Calculated properties

r²SCAN+rVV10 run on Rb12Th6Se19 (P1, No. 1), no spin finished: density = 5.12 g/cm3, cohesive energy (E_coh) = 4.45 eV/atom